Mg2In3CrS8 (R-3m)
functional: HSE06
clamped-ion dielectric permittivity ε(∞): 5.75
refraction index: 2.40
birefringence Δn: 0.074
below-gap reflectance: 0.169
electronic polarizability αe: 44.2 Å³ per formula unit

monoclinic Br₆Cu₂Fe (C2/c)
functional: HSE06
calculated electronic band gap: 0.41 eV

Rh (111) on a WO₃ (001) substrate
functional: r2SCAN+rVV10
remark: this method failed a lab check: a work of adhesion's change between two substrates
work of interfacial separation per unit area: 0.830 J/m2
adhesion energy Wad (capped at twice the metal's surface energy): 0.834 J/m2
wetting angle θ: 133 deg

CoSbF6 (P-1)
functional: r2SCAN+U+rVV10
formation enthalpy: -2.38 eV per atom